When Au3In2 with 1/8 of the In sublattice occupied by Bi is calculated with r2SCAN meta-GGA, the ΔV/V on formation from the elements is 0.473 %, the formation energy relative to the pure elements is -0.181 eV/atom and the reaction energy for formation from competing phases is 0.0098 eV/atom.

When PtIn2 with Ag on 3 of 7 Pt sites is calculated with r2SCAN meta-GGA, the ΔV/V on formation from the elements is -1.10 %, the formation energy relative to the pure elements is -0.371 eV/atom and the reaction energy for formation from competing phases is -0.0050 eV/atom.

When Ag3Sn with Au on 9 of 18 Ag sites is calculated with r2SCAN meta-GGA, the ΔV/V on formation from the elements is -5.22 %, the formation energy relative to the pure elements is -0.0615 eV/atom and the reaction energy for formation from competing phases is 0.0349 eV/atom.

When NiSn with 4/10 of the Sn sublattice occupied by Pb is calculated with r2SCAN meta-GGA (remark: it fails the test of stability), the ΔV/V on formation from the elements is -10.6 %, the formation energy relative to the pure elements is -0.131 eV/atom and the reaction energy for formation from competing phases is 0.069 eV/atom.

We ran r2SCAN meta-GGA on Ni3Sn2 with Al on 2 of 8 Sn sites and found that its ΔV/V on formation from the elements is -11.7 %, its formation energy relative to the pure elements is -0.311 eV/atom and its reaction energy for formation from competing phases is 0.034 eV/atom.

When CuSn with Au substituted for 5 of the 10 Cu atoms and Zn for 1 of the 10 Sn atoms is calculated with r2SCAN meta-GGA, the ΔV/V on formation from the elements is -0.902 %, the formation energy relative to the pure elements is -0.130 eV/atom and the reaction energy for formation from competing phases is 0.0033 eV/atom.

When Pd5Al3 with Pt substituted for 6 of the 20 Pd atoms and Sb for 5 of the 12 Al atoms is calculated with r2SCAN meta-GGA (remark: it fails the test of stability), the ΔV/V on formation from the elements is -11.13 %, the formation energy relative to the pure elements is -0.6431 eV/atom and the reaction energy for formation from competing phases is 0.0970 eV/atom.

When Ni2Al3 with Co on 3 of 8 Ni sites and In on 1 of 12 Al sites is calculated with r2SCAN meta-GGA (remark: it fails the test of stability), the ΔV/V on formation from the elements is -3.57 %, the formation energy relative to the pure elements is -0.495 eV/atom and the reaction energy for formation from competing phases is 0.075 eV/atom.

We ran r2SCAN meta-GGA on Ni2Al3 with 6/12 of the Al sublattice occupied by In (remark: it fails the test of stability) and found that its ΔV/V on formation from the elements is -8.19 %, its formation energy relative to the pure elements is -0.404 eV/atom and its reaction energy for formation from competing phases is 0.063 eV/atom.

We ran r2SCAN meta-GGA on pure Pt3Sb and found that its ΔV/V on formation from the elements is -13.2 %, its formation energy relative to the pure elements is -71.6 kJ/mol, its reaction energy for formation from competing phases is 20.0 kJ/mol, its E-modulus is 130 GPa, its bulk elastic modulus is 188 GPa and its modulus of elasticity in shear is 47 GPa.

When Au5Zn8 with 5/16 of the Zn sublattice occupied by Pb is calculated with r2SCAN meta-GGA (remark: it fails the test of stability), the ΔV/V on formation from the elements is 4.82 %, the formation energy relative to the pure elements is -0.0862 eV/atom and the reaction energy for formation from competing phases is 0.0888 eV/atom.

When Cu3Al with 1/6 of the Al sublattice occupied by Zn is calculated with r2SCAN meta-GGA, the ΔV/V on formation from the elements is -3.81 %, the formation energy relative to the pure elements is -0.180 eV/atom and the reaction energy for formation from competing phases is -0.0029 eV/atom.

We ran r2SCAN meta-GGA on pure Pd2Al and found that its ΔV/V on formation from the elements is -5.98 %, its formation energy relative to the pure elements is -242.58 kJ/mol and its reaction energy for formation from competing phases is -15.63 kJ/mol.

When pure Fe3Ga4 is calculated with r2SCAN meta-GGA, the ΔV/V on formation from the elements is -14.2 %, the formation energy relative to the pure elements is -73.5 kJ/mol, the reaction energy for formation from competing phases is 1.54 kJ/mol, the E-modulus is 157 GPa, the bulk elastic modulus is 118 GPa and the modulus of elasticity in shear is 62 GPa.

When CuAl with 2/10 of the Cu sublattice occupied by Zn is calculated with r2SCAN meta-GGA, the ΔV/V on formation from the elements is 0.978 %, the formation energy relative to the pure elements is -0.182 eV/atom and the reaction energy for formation from competing phases is 0.0098 eV/atom.

We ran r2SCAN meta-GGA on Pd2Sn with Co substituted for 2 of the 16 Pd atoms and Zn for 2 of the 8 Sn atoms (remark: it fails the test of stability) and found that its ΔV/V on formation from the elements is -10.04 %, its formation energy relative to the pure elements is -0.4519 eV/atom and its reaction energy for formation from competing phases is 0.0822 eV/atom.